Formula	Space group	Functional	abs(m_spin) on Pu (SOC) [Bohr magnetons]	Total spin magnetic moment with spin-orbit coupling [μB per formula unit]
monoclinic PuAg2Cl6	#14	r2SCAN+rVV10	3.74	3.84